DFT results

crystal  space group  case  functional  remark  result
Bi2MoO6  Aea2  fluorine in an interstitial position  r2SCAN, against HSE06's band edges  -  defect's donor level, below the conduction-band bottom 1.99 eV; defect's deepest level, from the nearer band edge 1.21 eV; defect's acceptor level, above the valence-band top 1.21 eV
Ba4Ga3Sn  Pmm2  -  DFT (r2SCAN)  -  plasma frequency 1.88 eV; rms Fermi velocity 2.93 ×10⁵ m/s; resistivity times mean free path 45.0 ×10⁻¹⁶ Ω m²; lowest plasma frequency 0.76 eV; highest plasma frequency 2.39 eV; resistivity times mean free path along best axis 28.5 ×10⁻¹⁶ Ω m²
Ag3HS2  R-3m  -  DFT (r2SCAN)  -  calculated band gap 1.87 eV
Ba10Sb4O3  I4/mmm  temperature: 300  self-consistent phonons (a learned potential corrected by r2SCAN, on DFT's structure as the potential relaxed it when warm)  -  temperature from which it is stable by SCPH in a potential corrected to r2SCAN 0.0 K; anharmonicity σ, without zero-point motion, at 300 K by SCPH in a potential corrected to r2SCAN 0.28
Rb3PmEr2S6  C2/m  -  r2SCAN+rVV10  -  distance to the next valence band 0.00 eV
Sn5GeO12  Pmmm  -  r2SCAN+rVV10  -  density 6.84 g/cm³; energy above competing phases 44 meV/atom; cohesive energy 4.99 eV/atom
BiIrO4(10-1)  P21/c  outermost layer 2 O, subsurface O  DFT (r2SCAN)  -  tensile surface stress averaged over directions 1.2 N/m
(N2H6)Cl2  Pa-3  -  r2SCAN+rVV10 shifted to the HSE06 gap  -  refractive index at long wavelengths 1.60; electronic permittivity 2.55; refractive index at 589 nm 1.61; Abbe number 53; onset of direct absorption at 1 per μm 7.15 eV; calculated onset above band gap 0.27 eV
SrMg2AuGa  I4mm  -  MS2  -  volume 23.9 Å³/atom
CaSn4Se5  Immm  -  r2SCAN+SOC  The undoped crystal's own electrons and holes change the coefficient by 10 μV/K or more up to 10¹⁸ per cm³ at 300 K, up to 10¹⁹ at 600 K and up to 10¹⁹ at 900 K, and the second set's often at heavier doping and lower temperature too. Those values hang on the gap, and on giving electrons and holes the same relaxation time. r2SCAN usually makes a gap too narrow. HSE06 gives these bands a gap of 0.23 eV  undoped conductivity over relaxation time (a, 300 K) 0.080 ×10¹⁸ per Ω m s; undoped conductivity over relaxation time (a, 600 K) 0.85 ×10¹⁸ per Ω m s; undoped conductivity over relaxation time (a, 900 K) 2.6 ×10¹⁸ per Ω m s; undoped conductivity over relaxation time (b, 300 K) 0.21 ×10¹⁸ per Ω m s; undoped conductivity over relaxation time (b, 600 K) 1.9 ×10¹⁸ per Ω m s; undoped conductivity over relaxation time (b, 900 K) 5.4 ×10¹⁸ per Ω m s
Sr4P2O  Cmce  -  r2SCAN+rVV10  -  energy of formation -1.81 eV/atom
KTlPdClBr3  Pm  -  DFT (r2SCAN)  -  highest zone-centre vibration of the computed cell 293.1 cm⁻¹; energy of mixing from Tl2PdClBr3 and K2PdClBr3 in the Amm2 structure 0.856 meV/atom
Ca6SbAs3  Cmc21  -  r2SCAN+rVV10  -  mean electron mass 0.37 m_e
Sr3GeS  Pm-3m  -  BEEF-vdW  -  volume 36.2 Å³/atom
P6/mmm SrAg5(0001) on P-3m1 CaMg2As2(0001)  -  -  r2SCAN+rVV10  -  shortest distance across 2.64 Å; interface dipole 1.00 eV
CdSn2F6·6H2O  P-1  -  r2SCAN+rVV10  -  volume 11.0 Å³/atom
BeTe(110)/Ag interface  -  -  r2SCAN with HSE06 band edges  this method failed a lab check: a barrier's change between two contacts on one III–V crystal; this method failed a lab check: a barrier's change between two nitrides or other such compounds on Si or Ge  electron barrier 1.88 eV; hole barrier 0.53 eV
Ag2GaBO4  R-3m  -  DFT (r2SCAN)  -  density 5.87 g/cm³; energy above competing phases 220 meV/atom; cohesive energy 4.60 eV/atom
B2 NaCl  Pm-3m  -  DFT (r2SCAN)  -  nearest neighbours (Na–Cl) 3.00 Å
Pr5Tl3  I4/mcm  -  DFT (r2SCAN)  -  plasma frequency 1.94 eV; rms Fermi velocity 2.60 ×10⁵ m/s; resistivity times mean free path 39.0 ×10⁻¹⁶ Ω m²; lowest plasma frequency 1.41 eV; highest plasma frequency 2.69 eV; resistivity times mean free path along best axis 23.9 ×10⁻¹⁶ Ω m²
Ra3TiO5  I4/mcm  -  r2SCAN shifted to the HSE06 gap  -  refractive index at long wavelengths 1.96; electronic permittivity 3.82; refractive index at 589 nm 1.99; birefringence at long wavelengths 0.016; birefringence at 589 nm 0.018; Abbe number 37
Sr6CaSn3N2  Cmmm  -  DFT (r2SCAN)  -  bulk modulus 42 GPa
SrMgSi  Pnma  [100] axis strained uniaxially by +2%  hybrid DFT (HSE06)  -  calculated smallest direct gap 0.436 eV; energy relative to the unstrained cell 2.971 meV/atom; uniaxial stress, positive in tension 1.868 GPa
SnTa2O6  Pnma  -  DFT (r2SCAN)  -  calculated band gap 2.18 eV